First-principles data

Formula	Space group	Functional	Remark	Net magnetic moment [μB/formula unit]
Gd2CCl	R-3m, no. 166	DFT (r2SCAN)	-	14.58
Mn3In2O8	C2, no. 5	DFT-PBE	-	3.00
ZrN2	I4/mcm, no. 140	r²SCAN+rVV10	-	0.00
Mn8FeNi3As4	P-43m, no. 215	DFT (r2SCAN)	another spin order may be lower	18.01
CrFeCo2	P4/mmm	DFT (r2SCAN)	-	1.83
Mn2GeTe3	R-3m	r²SCAN+rVV10	-	0.00
InAl2F9	P321, no. 150	DFT (r2SCAN)	-	0.00
Fe2CoPt5	P4/mmm, no. 123	r²SCAN+rVV10	-	10.67
CsTlCdTe3	Cc, no. 9	r²SCAN+rVV10	-	0.00
CeRh3B	Pm-3m, no. 221	DFT (r2SCAN)	the magnetic order is undecided	0.18
NaAg5Cl12	P-1, no. 2	r²SCAN+rVV10	-	0.00
SrSn2Cl6	P-62m	r²SCAN+rVV10	-	0.00
AgCuInGaTe4	I-4, no. 82	hybrid DFT (HSE06)	-	0.00
Sr(SCN)2 (strontium thiocyanate)	C2/m, no. 12	DFT (r2SCAN)	-	0.00
Li2BaF4	I-42d	DFT (r2SCAN)	-	0.00
C10H12N2NiO6S2	P-1	r²SCAN+rVV10	-	2.00
Pb2MgMoO6	R3, no. 146	DFT (r2SCAN)	-	0.00
Cs2PdBr4 (cesium tetrabromopalladate)	P42/mnm, no. 136	r²SCAN+rVV10	-	0.00
RbCdBr3 (rubidium cadmium tribromide)	Pm-3m, no. 221	r²SCAN+rVV10	-	0.00
Cu2ZnTiTe4	Aem2, no. 39	vdW-DF2	-	0.15
KFePb2O6	R3, no. 146	hybrid DFT (HSE06)	not the ground state; doubtful: it relaxed to a cell whose proportions differ from the given one's by over 8%	3.0
CsAcTe2	R-3m, no. 166	r²SCAN+rVV10	-	0.00
Bi2GeTe5	P-1, no. 2	r²SCAN+rVV10	-	0.00
LaVO4 (lanthanum orthovanadate)	P21/c, no. 14	hybrid DFT (HSE06)	-	0.00